Cs2AgPdBr5 (cesium silver palladium bromide) [P4/mmm] | r2SCAN+rVV10 shifted to the HSE06 gap | calculated absorption threshold measured from the band-gap energy: 1.19 eV | threshold energy for direct absorption of 10 per micrometer: 2.48 eV | direct-transition absorption coefficient α(589 nm): 0.15 per μm | theoretical maximum power conversion efficiency of a 0.5 μm thick solar cell from direct absorption: 7.0 %